YScPd2 (110) surface in Fm-3m, 4.8 Å film by SevenNet-l3i5 (machine-learned potential) -> E_surf 0.59 J/m2
Fe2AuAl3 (100) surface in P4/mmm, terminated by a half-occupied layer of Al, with Fe2Au beneath by r²SCAN -> E_surf 1.74 J/m2
ZnGaNOF6 (010) surface in Pnma by r²SCAN+rVV10 -> E_surf 0.56 J/m2
Cu4CdZnSn2S8 in P-42m, (001) surface by r²SCAN (remark: may be polar) -> E_surf 1.05 J/m2
CuGaGe (110) surface in F-43m, 6.1 Å film by PET-MAD-S 1.6 (machine-learned potential) -> E_surf 0.90 J/m2
Ti2NbTe6 (0001) surface in P-31m by r²SCAN+D4 -> E_surf 0.15 J/m2
Zr8Ta3SbO26 in Pnc2, (101) surface by r²SCAN -> E_surf 1.73 J/m2
BaZnBi2 (102) surface in I4/mmm by PBEsol -> E_surf 0.50 J/m2
CsHS (101) surface in I4/m, 6.0 Å film by rMS-RPBEl (remark: doubtful: it includes the strain energy of another functional's geometry) -> E_surf 0.08 J/m2
CuGa4As3Te2 (001) surface in I-4m2 by r²SCAN+rVV10 -> E_surf 0.57 J/m2
Zr5Hg3 (001) surface in P4/mmm by r²SCAN -> E_surf 1.39 J/m2
Li8PbO6 (2-1-16) surface in R-3, O-terminated, with Li3O2 beneath by r²SCAN -> E_surf 0.92 J/m2
WRu3 in Pmmn, (001) surface, ending in 2 Ru over WRu by r²SCAN -> E_surf 2.68 J/m2
Ba8Sr7TcO2(O2)15 (-111) surface in P1 by r²SCAN -> E_surf 0.43 J/m2
Sc4ZrN4 (101) surface in I4/m, 11.4 Å film by r²SCAN -> E_surf 1.98 J/m2
BaOsCoO6 (11-20) surface in P312, 5.1 Å film by MACE-MPA-0 (machine-learned potential) -> E_surf 0.49 J/m2